DFT results

r2SCAN meta-GGA gives the CrTl/ZrO2 interface (remark: a learned potential made the glass) a work function Φ of the detached electrode of 3.746 eV and an unrelaxed work of separation of 0.908 J/m^2. r2SCAN meta-GGA predicts that crystalline MoZrN2 on amorphous Al2O3 with 7 O/nm² between them (remark: a learned potential made the glass) has a work function Φ of the detached electrode of 5.118 eV. r2SCAN meta-GGA gives the crystalline Mo3YC4/ZrO2 interface, with 4.5 O/nm² at the interface (remark: a learned potential made the glass) a work function Φ of the detached electrode of 4.159 eV. r2SCAN meta-GGA gives the Co3Ba/ZrO2 interface (remark: a learned potential made the glass) a work function Φ of the detached electrode of 2.398 eV and an unrelaxed work of separation of 2.049 J/m^2. r2SCAN meta-GGA gives the Al/HfSiO4 interface (remark: a learned potential made the glass) a work function Φ of the detached electrode of 4.145 eV and an unrelaxed work of separation of 1.370 J/m^2. r2SCAN meta-GGA predicts that the largely disordered NbNi/ZrO2 interface, with 4.5 O/nm² at the interface (remark: a learned potential made the glass) has a work function Φ of the detached electrode of 4.504 eV.